Calculated properties

* γ-CuTi (#129): r2SCAN meta-GGA highest phonon frequency 318 cm-1, mean phonon frequency 193 cm-1, Debye temperature of the mean phonon frequency 371 K, widest phonon gap 0 cm-1, zero point energy 35.9 meV/atom, isochoric specific heat at 298 K 0.414 J/(g K) [observed: Cu0.5Ti0.5 (alloy, amorphous): Debye temperature 326 K (calorimetric, melt-spun ribbon, from low-temperature T^3 term, pulse calorimetry)]
* Heusler MnRu$_2$Si: RPBE (remark: in its own antiferromagnetic order) net moment 0.00 μB per atom
* ordered CaZn$_2$Ge$_{0.5}$Si$_{1.5}$ (#115): r2SCAN meta-GGA interband ε2 (3 eV) 23, interband ε2 (5 eV) 6.8
* SnIn$_4$Se$_4$ (#205): r²SCAN+rVV10 nearest neighbours (In–Se) 2.61 Å, nearest neighbours (In–Sn) 2.81 Å
* ZnBiLaO$_4$ (#14): r²SCAN+rVV10 calculated least direct gap 3.25 eV
* β-Zn2V2O7 (C2/m), -3% biaxial strain in the (001) plane: HSE06 hybrid DFT longest distance from Zn to its first shell of neighbours 2.406 Å
* monoclinic barium bismuth oxide (#12): DFT (PBEsol) energy of formation -1.94 eV per atom
* V$_3$TiS$_8$ (#186): r2SCAN meta-GGA magnetisation 0.16 T, spin polarisation at Fermi level 91 %
* Zn$_2$CuBa (#63): r2SCAN meta-GGA shear modulus 18.6 GPa, Young's modulus 49.3 GPa, Poisson ratio 0.32, density 6.07 g/cm³, hydrostatic bulk modulus 45.5 GPa, universal anisotropy index 1.6
* RbNdS$_2$(10$\bar{1}$1)/silicon(110) interface: r²SCAN+rVV10 with HSE06 band edges (remark: 4f levels left out) valence offset (film less substrate) -1.88 eV, conduction offset (film less substrate) 0.0755 eV
* Sc2ZrPt9 (P4/mmm): r2SCAN meta-GGA absorption of a small sphere in water (400 to 700 nm) 6.8 μm²/μm³, absorption of a small sphere in water (700 to 1350 nm) 3.1 μm²/μm³
* CaLa2PdO6 (P21/c), at 600 K: r2SCAN meta-GGA frequency below which heat is carried in 100 nm grains (50%) 58 cm-1, frequency below which heat is carried in 100 nm grains (90%) 202 cm-1
* sodium selenide (111)/tin selenide (100) (Pnma) interface: r²SCAN+rVV10 with HSE06 band edges valence offset (film less substrate) -0.569 eV, conduction offset (film less substrate) 1.40 eV
* TaMnBa$_4$O$_8$ (#65): r²SCAN+U and HSE06 static permittivity 20.0
* Sr$_2$BaAs$_6$ (#65): r²SCAN+rVV10 reflectance (450 nm) 37 %, reflectance (550 nm) 36 %, reflectance (633 nm) 37 %, reflectance (650 nm) 37 %
* Rh$_6$TiZr$_5$ (#12): r2SCAN meta-GGA mean Bader charge (Zr) 1.61 e, mean Bader charge (Ti) 1.48 e, mean Bader charge (Rh) -1.59 e
* GaNaK$_2$I$_4$ (#10): vdW-DF3-opt1 volume 37.7 Å³ per atom
* O1-nickel(IV) oxide (#164), Ni$_\text{i}$, in equilibrium with the phases into which the crystal would decompose: r²SCAN+rVV10 with HSE06 band edges formation energy with Fermi level at valence band top (charge +3) -2.69 eV, formation energy with Fermi level at valence band top (charge +2) -2.54 eV, formation energy with Fermi level at valence band top (charge +1) -0.06 eV
* La$_3$VO$_8$H$_3$(121) surface (#11), terminated by H (out of VO$_2$H) over O (out of O$_2$H), OH (out of O$_2$H), 4 O, VO$_2$ (out of VO$_2$H) and 3 La: r²SCAN+U filled surface states above valence top 0.10 eV, empty surface states below conduction bottom 0.21 eV, tensile surface stress averaged over directions 1.2 N/m
* SnCa$_3$Te$_4$ (#123), V$_\text{Ca}$, site 1a at 0 0 0, in the growth that favours it most: r²SCAN+rVV10 with HSE06 band edges formation energy with Fermi level at valence band top (charge 0) 0.52 eV, formation energy with Fermi level at valence band top (charge -1) 0.53 eV, formation energy with Fermi level at valence band top (charge -2) 0.53 eV
* CsBr2F (P4/mmm): G0W0 from r²SCAN calculated band gap by G0W0 4.65 eV
* Fe$_9$O$_{10}$ (#2): HSE06 hybrid DFT (remark: not the ground state; doubtful) calculated band gap 0.76 eV
* HfTi3P4 (P3m1): r2SCAN meta-GGA reflectance (450 nm) 45 %, reflectance (550 nm) 47 %, reflectance (633 nm) 53 %, reflectance (650 nm) 54 %
* copper(100)/monolayer phosphorene junction: r²SCAN+rVV10 unrelaxed work of separation 1.57 J/m², spacing 2.13 Å, work function of the contact 4.66 eV, change of vacuum level on adding the sheet -0.0892 eV
* tetragonal ZnCs3H5 (I4/mcm, #140), Li_Zn: HSE06 hybrid DFT transition level above valence band (+1/-1) 1.46 eV, transition level below conduction band (+1/-1) 2.25 eV
* rock-salt magnesium monoxide, interstitial Cu (Cu$_\text{i}$) diffusion, singly positive: RPA+ on r²SCAN's orbitals (remark: this method missed its lab check) migration barrier (in all three dimensions) 0.28 eV
* KH$_3$S$_2$ (#36): r²SCAN+rVV10 nearest neighbours (H–S) 1.35 Å, nearest neighbours (K–S) 3.24 Å
* MnTiSi (#189): r2SCAN meta-GGA absorption of a small sphere in water (400 to 700 nm) 14 μm²/μm³, absorption of a small sphere in water (700 to 1350 nm) 4.4 μm²/μm³
* MgBr2 (P63mc): r²SCAN+D3(BJ) lowest optical phonon at the zone centre (negative if imaginary) 22.01 cm⁻¹, mean lattice thermal conductivity at 300 K 4.354 W/(m K), lattice thermal conductivity across the c axis at 300 K 6.193 W/(m K), lattice thermal conductivity along the c axis at 300 K 0.675 W/(m K), mean lattice thermal conductivity at 300 K with a single isotope of each element 4.396 W/(m K)
* VH$_4$O$_2$BrCl (#8): PBEsol+SOC (remark: not the ground state) net moment 0.33 μB per atom
* Rb3Sc2CrS6 (C2/m): r2SCAN meta-GGA calculated band gap 2.01 eV
* Mo$_4$VSc (#12): DFT (PBEsol) density of states within about 0.2 eV of the Fermi level 0.815 states/eV per atom